First-principles data

When Au₄Pd₄Mn (I4/mmm, No. 139) is calculated with DFT-r2SCAN, the logarithmic derivative of the magnetic moment with respect to volume is 0.12 and the bulk modulus B is 161 GPa.
We ran r2SCAN+U on Mn₂Fe₃WP₆O₂₄ (R3, No. 146) and found that its logarithmic derivative of the magnetic moment with respect to volume is 0.10 and its bulk modulus B is 138 GPa.
We ran DFT-r2SCAN on Pt₄Rh₅V₄ (I4/m, No. 87) and found that its logarithmic derivative of the magnetic moment with respect to volume is 5.31 and its bulk modulus B is 252 GPa.
We ran DFT-r2SCAN on V₄Ge₂CN (P3̄m1, No. 164) and found that its logarithmic derivative of the magnetic moment with respect to volume is 11.8 and its bulk modulus B is 146 GPa.